With r²SCAN+rVV10, we obtain for orthorhombic Ca₃GeO (121) on a rhombohedral AgInO₂ (011̄2) substrate a work of separation (WoS) of 1.62 J m-2 and a d_min (film–substrate) of 2.27 Å.
With r²SCAN+rVV10, we obtain for cubic ScS (100) on a monoclinic BiVO₄ (010) substrate (remark: this method failed a lab check: work of separation) a work of separation (WoS) of 1.74 J m-2.
With r²SCAN+rVV10, we obtain for monoclinic CuAl (001) on a half-Heusler LiAlGe (110) substrate (remark: this method failed a lab check: work of separation) a work of separation (WoS) of 2.02 J m-2.
With r²SCAN+rVV10, we obtain for trigonal PtSe₂ (0001) on a bcc V (110) substrate, lattice match 2 a work of separation (WoS) of 2.46 J m-2, a d_min (film–substrate) of 2.38 Å and a contact potential V_c of 0.0291 eV.
Calculations on tetragonal ZrO₂ (100) on a pyrochlore Ca₂Ta₂O₇ (110) substrate, lattice match 2 with r²SCAN+rVV10 yield a work of separation (WoS) of 1.73 J m-2, a d_min (film–substrate) of 1.87 Å and a potential step due to the interface dipole of -0.295 eV.
With r²SCAN+rVV10, we obtain for monoclinic YTaO₄ (111̄) on a β-Ba₂TiO₄ (001) substrate a work of separation (WoS) of 0.85 J m-2, a d_min (film–substrate) of 2.16 Å and a potential step due to the interface dipole of 1.61 eV.
With r²SCAN+rVV10, we obtain for C2/m MgMoO4(110) on F-43m InP(110) a work of separation (WoS) of 0.35 J m-2, a d_min (film–substrate) of 2.31 Å and a potential step due to the interface dipole of -0.44 eV.
Calculations on Pnma Sb2Se3(101) on R-3m RbLuSe2(10-11) with r²SCAN+rVV10 yield a work of separation (WoS) of 0.526 J m-2, a d_min (film–substrate) of 2.71 Å and a potential step due to the interface dipole of 1.24 eV.
With r²SCAN+rVV10, we obtain for hexagonal Dy (101̄0) on an orthorhombic GeSe (001) substrate, lattice match 2 (remark: this method failed a lab check: work of separation) a work of separation (WoS) of 2.04 J m-2.
Calculations on cubic PtAl (110) on a fcc Au (110) substrate, lattice match 2 with r²SCAN+rVV10 yield a work of separation (WoS) of 2.95 J m-2, a d_min (film–substrate) of 2.54 Å and a contact potential V_c of -0.316 eV.
Calculations on F-43m ZnS(110) on P2/c GdTaO4(010) with r²SCAN+rVV10 yield a work of separation (WoS) of 0.579 J m-2, a d_min (film–substrate) of 2.06 Å and a potential step due to the interface dipole of 0.600 eV.
With r²SCAN+rVV10, we obtain for tetragonal CuGaS₂ (110) on a SiC (110) [F4̄3m] substrate a work of separation (WoS) of 1.73 J m-2, a d_min (film–substrate) of 1.85 Å and a potential step due to the interface dipole of -0.20 eV.
With r²SCAN+rVV10, we obtain for orthorhombic Zn₂SnO₄ (001) [spinel (100)] on a spinel ZnRh₂O₄ (100) substrate a work of separation (WoS) of 1.83 J m-2, a d_min (film–substrate) of 1.87 Å and a potential step due to the interface dipole of -0.76 eV.
With r²SCAN+rVV10, we obtain for tetragonal V₃B₂ (201) on a tetragonal CuBSe₂ (101) substrate, lattice match 2 (remark: this method failed a lab check: work of separation) a work of separation (WoS) of 2.21 J m-2.
With r²SCAN+rVV10, we obtain for Fm-3m NaI(100) on P63/mmc Sc2O2S(0001) a work of separation (WoS) of 0.252 J m-2, a d_min (film–substrate) of 2.61 Å and a potential step due to the interface dipole of 0.297 eV.
With r²SCAN+rVV10, we obtain for antifluorite Ir₂P (110) on a tetragonal CuBSe₂ (101) substrate (remark: this method failed a lab check: work of separation) a work of separation (WoS) of 1.93 J m-2.
Calculations on tetragonal Si₃Ge (110) [diamond structure (100)] on a tetragonal WO₃ (001) substrate with r²SCAN+rVV10 yield a work of separation (WoS) of 1.46 J m-2 and a d_min (film–substrate) of 1.66 Å.
Calculations on fcc Co (100) on a rhombohedral ScBO₃ (101̄4) substrate with r²SCAN+rVV10 (remark: this method failed a lab check: work of separation) yield a work of separation (WoS) of 1.11 J m-2.
Calculations on Im-3m Li(100) on Fm-3m NbN(100) with r²SCAN+rVV10 yield a work of separation (WoS) of 1.61 J m-2, a d_min (film–substrate) of 1.94 Å and a contact potential V_c of 0.157 eV.
With r²SCAN+rVV10, we obtain for tetragonal Sr₂TiO₄ (001) on a cubic PbS (100) substrate a work of separation (WoS) of 0.604 J m-2, a d_min (film–substrate) of 2.25 Å and a potential step due to the interface dipole of -1.37 eV.
With r²SCAN+rVV10, we obtain for fcc Ag (110) on a cubic HfO₂ (110) substrate (remark: this method failed a lab check: work of separation) a work of separation (WoS) of 0.920 J m-2.
Calculations on rhombohedral KErS₂ (0001) on a wurtz-stannite AgCd₂GaS₄ (010) substrate with r²SCAN+rVV10 yield a work of separation (WoS) of 0.328 J m-2, a d_min (film–substrate) of 3.30 Å and a potential step due to the interface dipole of -2.49 eV.
With r²SCAN+rVV10, we obtain for the Ru (0001)/NbC (110) (rock salt type) interface an interfacial cleavage energy of 4.90 J m-2, a work of adhesion (lesser of the work of separation and twice the metal surface energy) of 4.90 J m-2, a Young's contact angle of 59 degrees and an equilibrium interfacial distance d_0 of 2.00 Å.
Calculations on hexagonal Ru (101̄1) on an orthorhombic NiSi (001) substrate with r²SCAN+rVV10 yield a work of separation (WoS) of 4.45 J m-2, a d_min (film–substrate) of 2.26 Å and a contact potential V_c of 0.451 eV.